Simulation summary

CrV2W (No. 99) by MACE-MPA-0 (machine-learned potential) -> volume of the unit cell (Z = 1) 54.78 Å³
Ga2CdS3Se (No. 1) by DFT (PBEsol) -> volume of the unit cell 160.7 Å³, number of formula units Z 1
GeSi3 (No. 115) by PET-OMat-S (machine-learned potential) -> volume of the unit cell 84.51 Å³, number of formula units Z 1
AlGa3O6 (No. 8) by DFT (PBEsol) -> volume of the unit cell 206.8 Å³, number of atoms in the cell 20
SrZnTaN3 (Cc) by HSE06 hybrid DFT -> volume of the unit cell (24 atoms) 369.6 Å³
AsVO4 (No. 141) by r2SCAN meta-GGA -> volume of the unit cell (Z = 4) 286.1 Å³
LiNa3Br4 (No. 221) by PBE+D3(BJ) -> volume of the unit cell 195.9 Å³, number of atoms in the cell 8
Ti2CO2 (No. 119) by DFT (PBE) (remark: doubtful: it relaxed to a cell whose proportions differ from the given one's by over 8%) -> volume of the unit cell (10 atoms) 140.2 Å³